Calculated properties

r2SCAN+rVV10 gives orthorhombic SnGeSe2 in No. 26 (at 600 K) a cubic anharmonic force as a percentage of the harmonic force at classical thermal displacements of 30, a 100 × τ_4ph⁻¹/τ_total⁻¹ for heat-carrying modes of 22 and a coherence contribution to lattice thermal conductivity in percent of 12.
r2SCAN gives cubic TiW3 in No. 225 (at 600 K) a cubic anharmonic force as a percentage of the harmonic force at classical thermal displacements of 12, a 100 × τ_4ph⁻¹/τ_total⁻¹ for heat-carrying modes of 8 and a coherence contribution to lattice thermal conductivity in percent of 0.00.
r2SCAN gives orthorhombic copper(III) oxide in No. 43 (at 600 K) a cubic anharmonic force as a percentage of the harmonic force at classical thermal displacements of 22, a 100 × τ_4ph⁻¹/τ_total⁻¹ for heat-carrying modes of 9 and a coherence contribution to lattice thermal conductivity in percent of 4.
r2SCAN+rVV10 predicts that monoclinic Sr3B2Se6 in No. 15 (at 600 K) has a cubic anharmonic force as a percentage of the harmonic force at classical thermal displacements of 26, a 100 × τ_4ph⁻¹/τ_total⁻¹ for heat-carrying modes of 12 and a coherence contribution to lattice thermal conductivity in percent of 31.